- BaGeIrO6 in P312, at 300 K: r2SCAN lattice thermal conductivity along the a axis 6.6 W/(m·K), lattice thermal conductivity κl in the b direction 6.6 W/(m·K), lattice thermal conductivity along [001] 3.5 W/(m·K)